Task: estimate the r2SCAN+rVV10 result for ZrSe$_{3}$ (001) (P2$_{1}$/m) deposited on ZrO$_{2}$ (001) (P4$_{2}$/nmc).
Answer: ideal work of separation (W$_{sep}$) 0.36 J/m², shortest interatomic distance across the interface 3.21 Å and dipole potential step across the interface -0.48 eV

Task: estimate the r2SCAN+rVV10 with HSE06 band edges result for an interstitial hydrogen atom ($\mathrm{H_{i}}$) in hexagonal Rb$_{3}$Sb (P6$_{3}$/mmc) (remark: further charges may be stable).
Answer: charge-state transition level (+1/−1) referenced to the VBM 0.55 eV and charge-state transition level (+1/−1) under the CBM 0.10 eV

Q: What does r2SCAN+rVV10 give for MnC10O2N8H8 (P-1)?
A: The hole DOS effective mass is 10 m_0, the effective density of states in the valence band at 300 K is 8.5e+20 cm^-3 and the valence-band separation E$_{v1}$ − E$_{v2}$ within the VBM spin channel is 0.00 eV.

Task: estimate the r²SCAN result for Ge$_{7}$Sc$_{3}$ (Cmmm).
Answer: superconducting gap Δ 0.21 meV, relative spread of the superconducting gap 61 %, London length λ$_{L}$ 52 nm, ξ 450 nm, phonon-enhanced Sommerfeld coefficient 11 mJ/(K² mol of formula units) and total density of states at E$_{F}$ (spin up + spin down) 0.31 per eV per atom

Q: What does r²SCAN give for a silicon–vacancy defect pair ($\mathrm{Si_{La}}$–$\mathrm{v_{La}}$) in hexagonal La$_{2}$O$_{3}$ (P$\bar{3}$m1) (remark: the host may rearrange around Si_La–v_La(0); Si_La–v_La can rearrange into a lower defect)?
A: The metastable charge-state transition level (0/−1) referenced to the VBM is 0.60 eV.

Q: What does HSE give for Na2CoTiF8 (Cmmm)?
A: The max. abs. magnetic moment per Co atom (within atomic spheres) is 2.56 μB.

Task: estimate the HSE result for NbRuZr (I4mm) (same cell size and shape as TaNbRu).
Answer: lowest optical-branch frequency at the BZ center (negative for an imaginary mode) 179.1 cm⁻¹

Q: What does r2SCAN+U give for InNiO$_{6}$Sr$_{3}$ (C2/c)?
A: The distance to the convex hull is 0.0 meV/atom and the calculated density is 5.93 g cm⁻³.

Q: What does r²SCAN give for In$_{11}$S$_{16}$ (P$\bar{4}$m2)?
A: The elastic stiffness constant C$_{11}$ is 85.3 GPa, the elastic stiffness constant C$_{12}$ is 30.2 GPa, the elastic stiffness constant C$_{13}$ is 46.4 GPa, the elastic stiffness constant C$_{33}$ is 64.5 GPa, the elastic stiffness constant C$_{44}$ is 28.1 GPa and the elastic stiffness constant C$_{66}$ is 10.3 GPa.

Q: What does GGA-PBEsol give for CaCuRuSi$_{2}$(100) (I$\bar{4}$m2) (9.9 Å slab)?
A: The theoretical bandgap energy is 0.00 eV.

Q: What does r2SCAN shifted to the HSE06 gap give for Al$_{2}$BiGaO$_{6}$ (C2/c)?
A: The E$_{onset}$ (direct absorption, α = 1/μm) is 4.14 eV, the theoretical onset–gap separation (E$_{onset}$ − E$_{gap}$) is 0.08 eV, the E$_{onset}$ (direct absorption, α = 10/μm) is 4.71 eV, the direct absorption coefficient at 589 nm is 0.00 per μm and the ideal solar cell efficiency for a 0.5 μm thick absorber with direct absorption only is 0.0 %.

Q: What does r2SCAN with HSE06 band edges give for Sm on CdSe(10-10) (remark: this method failed a lab check: a barrier's change between two contacts on one III–V crystal; this method failed a lab check: a barrier's change between two nitrides or other such compounds on Si or Ge; 4f levels left out)?
A: The Φ$_{Bn}$ is -0.54 eV and the Φ$_{Bp}$ is 1.96 eV.